First-principles data

DFT-r2SCAN predicts that a self-localized electron in orthorhombic barium hydroxide bromide (Pnma) (remark: no self-trapped carrier was found) has a stabilisation energy of the self-trapped state of 0.00 eV.

DFT-r2SCAN predicts that Fe5RhIr2 (I4/mmm) has a shortest Fe–Fe bond length of 2.58 Å, a minimum iron–iridium bond distance d_min of 2.58 Å and a minimum iron–rhodium bond distance d_min of 2.58 Å.

mBEEF predicts that an atomically thin sheet of trigonal Hf3S5Te (P31m) (1-layer) has a conduction band minimum below the vacuum level of 5.10 eV.

r2SCAN+U+rVV10 predicts that a (11-20)-oriented surface of rhombohedral CuZnVO4 (R3) has a γ_surf of 0.82 J/m2.